{"formula": "NiRa2Cl6", "sg": "Fm-3m", "xc": "r²SCAN+U+rVV10", "electrons per atom (filled shells, Ni 3d)": 8.3, "band centre from the valence band top (filled shells, Ni 3d) [eV]": -3.02, "electrons per atom (filled shells, Cl 3p)": 5.7, "band centre from the valence band top (filled shells, Cl 3p) [eV]": -2.11}
{"formula": "CoTi5", "sg": "P63/mmc", "xc": "r²SCAN", "log moment slope with log volume": 15.0, "hydrostatic bulk modulus [GPa]": 123}
{"formula": "NaTlGa2Te4", "sg": "I422", "xc": "r²SCAN+rVV10", "energy above hull [meV/atom]": 0.0, "cohesive energy [eV/atom]": 3.02, "density [g/cm³]": 6.18, "formation energy with spin-orbit coupling [eV/atom]": -0.554}
{"formula": "Mo2TiSe6", "sg": "P3m1", "xc": "r²SCAN+D3(BJ)", "density of states within about 0.2 eV of the Fermi level [states/eV per atom]": 0.160}
{"formula": "Al2Au3Sr", "sg": "Cmcm", "xc": "r²SCAN", "interband ε2 (3 eV)": 10, "interband ε2 (5 eV)": 5.1}
{"formula": "CsHgIn2Br8", "sg": "R-3", "xc": "r²SCAN+rVV10", "mean Bader charge (Cs) [e]": 0.87, "mean Bader charge (Hg) [e]": 0.47, "mean Bader charge (In) [e]": 1.44, "mean Bader charge (Br) [e]": -0.53}
{"formula": "NpKI6", "sg": "C2/m", "xc": "r²SCAN+rVV10", "net moment [μB/atom]": 0.00}
{"formula": "15R-ZnS", "case": "P_S center, site 3a at 0 0 0.32", "expt.": "ZnS (phase not stated): defect level above the valence band 0.55 eV (for P, acceptor)", "xc": "HSE06", "transition level above valence band (0/-1) [eV]": 0.93, "transition level below conduction band (0/-1) [eV]": 2.49}